At the r²SCAN level, trigonal GaMgAgF6 (P-31c) (T/K = 300) shows a κL of 1.9 W/(m K), a lattice thermal conductivity κl in the absence of isotopic disorder of 1.9 W/(m K), a phonon thermal conductivity κph in grains of size 100 nm of 1.7 W/(m K), a lattice thermal diffusivity αL of 0.75 mm²/s, a CV per unit volume of 2.59 MJ/(m³ K) and an anharmonic phonon linewidth as a percentage of phonon frequency (weighted by heat capacity) of 3.4.
At the HSE level, BeHgS2 (Cm) shows a calculated band gap Eg of 2.1 eV.
According to r²SCAN, tetragonal CoNiSr2O6 (I4/mmm) has a bandwidth of spin-wave excitations of 105 meV.
At the r²SCAN level, La2Ni7 (R-3m) shows a shortest Ni–Ni bond length of 2.44 angstrom and a shortest La–Ni bond length of 2.86 angstrom.
According to LDA, orthorhombic Zn2CdMgS4 (Amm2) has a directionally averaged hole effective mass (harmonic mean) of 0.461 mₑ.
According to r²SCAN+rVV10, glassy Y0.93Hf0.07O1.535 (remark: a learned potential made the glass) has a ρ of 5.498 g/cm^3, a Young's modulus of elasticity of 115.489 GPa, a mean cation coordination number of 6.123, an avg. bond length of 2.275 angstrom and a formation energy E_f of -3.808 eV atom⁻¹.
At the r²SCAN+U level, monoclinic TaCoO4 (P2/c) shows a Vzz(Co) of 0.86 ×10²¹ V/m², an EFG asymmetry parameter η at the Co site of 0.23, a Co quadrupolar coupling magnitude of 8.76 MHz, a max. NQR freq. (Co) of 1.87 MHz, a Vzz(Ta) of 23.2 ×10²¹ V/m² and an EFG asymmetry parameter η at the Ta site of 0.37.
At the HSE level, tetragonal Al5AsP4 (I-4) shows a calculated smallest direct band-gap energy Eg,dir of 2.62 eV, a calculated band gap including spin-orbit coupling of 2.18 eV, a mass density of 2.64 g/cm^3 and an energy relative to competing phases of 3 meV per atom.